{"compound": "Mg2Zr2C", "space_group": "P-3m1", "method": "r2SCAN", "unit cell volume (Z = 1) [Å³]": 99.75}
{"compound": "rhombohedral RbSc(CO3)2", "space_group": "R-3", "method": "r2SCAN", "unit cell volume (hexagonal axes) [Å³]": 407.1, "number of formula units Z": 3}